Simulation summary

A disordered solid solution of Nb0.25V0.75Al3 in I4/mmm was studied in DFT-r2SCAN, where its formation energy equals -0.4 eV/atom.

tetragonal SnNbTiHf in P4mm was studied in PET-MAD-S 1.6 (machine-learned potential), where its formation energy equals -0.2 eV/atom.

Sc2Ti2GaGe in P4/nmm (2 + 2 superlattice) was studied in DFT-PBEsol, where its formation energy equals -0.6 eV/atom.

Within DFT-r2SCAN, tetragonal ZnSmAsO in P4/nmm is found to have a formation energy of -2.0 eV/atom.

Within r²SCAN+rVV10, orthorhombic Rb2Te3 in Pnma is found to have a formation energy of -0.9 eV/atom.

Within r²SCAN+SOC, hexagonal VNbTa4N6 in P-6 is found to have a formation energy of -1.3 eV/atom.

Within DFT-PBEsol, InGa3P3Sb in Pm is found to have a formation energy of -0.2 eV/atom.

NiReF6 in R-3 was studied in r²SCAN+U, where its formation energy equals -2.3 eV/atom.

Within r²SCAN+rVV10, tetragonal SnTl2Te5 in I4/mcm is found to have a formation energy of -0.2 eV/atom.

Within DFT-HSE06, tetragonal ordered In0.8Al0.2N in I-4m2 is found to have a formation energy of -0.2 eV/atom.

trigonal CrNaCs2I6 in P-3m1 was studied in r²SCAN+U+rVV10, where its formation energy equals -1.2 eV/atom.

When NaF (Fm-3m) is measured, the formation enthalpy is -573.65 kJ/mol (298.15 K). Within DFT-r2SCAN, rock salt NaF is found to have a formation energy of -3.0 eV/atom.